Simulation summary

At the r2SCAN+rVV10 and r2SCAN level, Sr3Bi2Te2S4 (R-3m) shows an electron Fröhlich coupling constant of 1.05, a polaronic binding energy of a conduction electron of 25 meV, a polaronic electron mass of 0.28 m₀, a valence-band Fröhlich constant of 2.06, a stabilisation energy of the hole polaron of 48 meV and a polaronic hole mass of 1.5 m₀.

According to r2SCAN+rVV10 and r2SCAN, Rb2Si2S5 (C2/c) has an electron Fröhlich coupling constant of 3.70, a polaronic binding energy of a conduction electron of 79 meV, a polaronic electron mass of 2.7 m₀ and an average LO phonon energy of 20 meV.

According to r2SCAN+rVV10 and r2SCAN, orthorhombic P2Rb2S6 (Immm, orthorhombic) has an electron Fröhlich coupling constant of 2.33, a polaronic binding energy of a conduction electron of 52 meV, a polaronic electron mass of 1.3 m₀, a valence-band Fröhlich constant of 2.95, a stabilisation energy of the hole polaron of 65 meV and a polaronic hole mass of 2.5 m₀.

According to DFT (r2SCAN), orthorhombic Ag3O4P (Pmn21, orthorhombic) has an electron Fröhlich coupling constant of 2.16, a polaronic binding energy of a conduction electron of 74 meV, a polaronic electron mass of 0.62 m₀, a valence-band Fröhlich constant of 6.16 and an average LO phonon energy of 33 meV.

At the r2SCAN+rVV10 and r2SCAN level, monoclinic P2S6Zn2 (C2/m, monoclinic) shows an electron Fröhlich coupling constant of 1.14, a polaronic binding energy of a conduction electron of 31 meV, a polaronic electron mass of 0.40 m₀, a valence-band Fröhlich constant of 1.71, a stabilisation energy of the hole polaron of 47 meV and a polaronic hole mass of 1.0 m₀.

At the DFT (r2SCAN) level, orthorhombic Mg2PdO4 (magnesium palladium oxide) (Imma, orthorhombic) shows an electron Fröhlich coupling constant of 1.31, a polaronic binding energy of a conduction electron of 95 meV, a polaronic electron mass of 1.2 m₀, a valence-band Fröhlich constant of 1.83, a stabilisation energy of the hole polaron of 136 meV and a polaronic hole mass of 2.9 m₀.

At the DFT (r2SCAN) level, orthorhombic ZrSnO4 (zirconium tin oxide) (Cmmm, orthorhombic) shows an electron Fröhlich coupling constant of 1.51, a polaronic binding energy of a conduction electron of 121 meV, a polaronic electron mass of 0.54 m₀, a valence-band Fröhlich constant of 3.16, a stabilisation energy of the hole polaron of 258 meV and a polaronic hole mass of 3.5 m₀.

According to DFT (r2SCAN), tetragonal Y2TiMoO8 (yttrium titanium molybdenum oxide) (I-4, tetragonal) has an electron Fröhlich coupling constant of 5.03, a polaronic binding energy of a conduction electron of 362 meV, a valence-band Fröhlich constant of 4.65, a stabilisation energy of the hole polaron of 331 meV and an average LO phonon energy of 66 meV.